Computed values

DFT-PBEsol run on RhNi4Al5 (P4/mmm) finished: cell volume = 120.4 Å³, number of formula units Z = 1
optB88-vdW run on Cs3RhF6 (Fm-3m) finished: unit cell volume (Z = 4) = 854.0 Å³